## Ag2AuSn2 [P3m1], on the lattice of Pd2AuSn2
DFT-PBEsol results
product of resistivity and electron mean free path along the c direction: 15.72 10⁻¹⁶ Ω m²

## In3P2As [P-3m1], +1% uniaxial strain along [0001]
DFT-PBEsol results
product of resistivity and electron mean free path along the c direction: 10.71 10⁻¹⁶ Ω m²
strain energy: 0.544 meV/atom
uniaxial stress (+ tensile, − compressive): 0.713 GPa